We ran DFT (r2SCAN) on La3Pt4As4 in Immm and found that its energy above the ground-state hull is 103 meV atom⁻¹, its cohesive energy is 5.38 eV/atom, its total density of states (TDOS) at EF is 0.34 per eV per atom, its bare Sommerfeld coefficient is 8.9 mJ/(mol K²), its mass per unit volume is 10.55 g/cc and its ΔHf (incl. SOC) is -1.178 eV/atom.
We ran DFT (r2SCAN) on La2RhPd in No. 12 and found that its energy above the ground-state hull is 0.0 meV atom⁻¹, its cohesive energy is 5.19 eV/atom, its total density of states (TDOS) at EF is 0.61 per eV per atom, its bare Sommerfeld coefficient is 5.76 mJ/(mol K²) and its mass per unit volume is 8.18 g/cc.